Simulation summary

MgHg2Te3 [Imm2], temperature: 300 / derived from AMSET without the carriers' screening of phonons (r2SCAN's bands fitted to HSE06's, with spin-orbit coupling), and from the phonons' Boltzmann equation (r2SCAN+rVV10) / peak figure of merit with electrons at 600 K for the lattice scaled from 300 K: 0.525